Simulation summary

r2SCAN+D4 gives Ag₈SF₆ in No. 148 a cell volume (hexagonal axes, 45 atoms) of 707.0 Å³ and a volume per atom of 15.71 Å³.
r2SCAN predicts that NiPt₇Cu₄ in No. 164 has a volume of the conventional unit cell (Z = 1) of 166.6 Å³.
PET-OMat-S (machine-learned potential) gives cubic double perovskite Sr₂MgWO₆ a volume of the conventional unit cell (Z = 4) of 516.8 Å³.
r2SCAN+SOC gives SrTaNO2 in C2/m a unit cell volume (40 atoms) of 527.1 Å³.